formula	space group	method	remark	result
monoclinic Cu<sub>2</sub>HgSnSTe<sub>3</sub>	Cm, monoclinic	DFT-PBEsol	-	conventional cell volume (Z = 2) 434.5 Å³
α-manganous sulfate	-	DFT-PBEsol	-	conventional cell volume (24 atoms) 287.8 Å³
tetragonal MgScSe<sub>2</sub>I	I-4m2, tetragonal	PET-MAD-S 1.6+D3(BJ) (machine-learned potential)	-	conventional cell volume (Z = 2) 290.0 Å³
hexagonal Mn<sub>4</sub>SiC<sub>2</sub>As	P-6m2, hexagonal	DFT (LDA)	not the ground state; doubtful	conventional cell volume 80.77 Å³; number of formula units Z 1
cubic Mg<sub>3</sub>AsCl<sub>3</sub>	Pm-3m, cubic	DFT (LDA)	-	conventional cell volume 140.5 Å³; number of atoms in the cell 7
LiCoAsO4	P21/c	hybrid DFT (HSE06)	-	conventional cell volume (Z = 4) 305.5 Å³; volume per atom 10.91 Å³
cubic Laves phase ZrNi<sub>2</sub>	-	PET-OMat-S (machine-learned potential)	-	conventional cell volume 335.0 Å³; number of formula units Z 8; volume per atom 13.96 Å³
rhombohedral Si<sub>4</sub>GePt<sub>3</sub>	R3, rhombohedral	DFT (r2SCAN)	-	conventional cell volume (hexagonal axes) 407.5 Å³; number of formula units Z 3
tetragonal Sc<sub>2</sub>PtCu<sub>2</sub>	I4/mmm, tetragonal	PET-MAD-S 1.6 (machine-learned potential)	-	conventional cell volume 159.8 Å³; number of atoms in the cell 10
InGa3Al2Sb6	C222	DFT-PBEsol	-	conventional cell volume 712.4 Å³; number of formula units Z 2
monoclinic LiAlSe2O8	C2/m, No. 12	SevenNet-0 (machine-learned potential)	-	conventional cell volume 299.2 Å³; number of atoms in the cell 24
Pd3Tl2Se2	R-3m	DFT-PBEsol	-	conventional cell volume (hexagonal axes, 21 atoms) 425.6 Å³
monoclinic ordered CsRhSe<sub>0.5</sub>S<sub>1.5</sub>	Cm, monoclinic	hybrid DFT (HSE06)	-	conventional cell volume (16 atoms) 367.0 Å³
triclinic NaLi<sub>3</sub>InVO<sub>6</sub>	P1, triclinic	PET-OMAD-S+D3(BJ) (machine-learned potential)	-	conventional cell volume 140.4 Å³; number of formula units Z 1
trigonal FrKNaSb	P-3m1, trigonal	vdW-DF-cx	-	conventional cell volume 336.5 Å³; number of formula units Z 2; volume per atom 42.06 Å³
trigonal Co<sub>2</sub>Ni	P-3m1, trigonal	DFT (r2SCAN)	-	conventional cell volume 31.86 Å³; number of formula units Z 1
Li4SrSe2I2	P4/mmm	PET-OMat-S (machine-learned potential)	-	conventional cell volume (9 atoms) 258.3 Å³
tetragonal NaZnP	P4/nmm, tetragonal	PET-OMAD-S (machine-learned potential)	-	conventional cell volume 110.2 Å³; number of atoms in the cell 6
tetragonal TaVSe<sub>5</sub>	I4mm, tetragonal	PET-MAD-S 1.6 (machine-learned potential)	-	conventional cell volume (Z = 2) 517.4 Å³
hexagonal La<sub>3</sub>CuGeSe<sub>7</sub>	P6<sub>3</sub>, hexagonal	r2SCAN0	-	conventional cell volume 619.2 Å³; number of formula units Z 2
MgTaIr2	I4/mmm	OFR2	-	conventional cell volume (Z = 2) 121.9 Å³
orthorhombic V<sub>2</sub>MoO<sub>8</sub>	Cmm2, orthorhombic	DFT (r2SCAN)	-	conventional cell volume 286.0 Å³; number of atoms in the cell 22; volume per atom 13.00 Å³
tetragonal Zr<sub>2</sub>CoRu	P4/mmm, tetragonal	DFT (r2SCAN)	-	conventional cell volume 67.96 Å³; number of formula units Z 1
tetragonal NbAl<sub>2</sub>W<sub>12</sub>	I4/m, tetragonal	DFT-PBEsol	-	conventional cell volume 470.0 Å³; number of atoms in the cell 30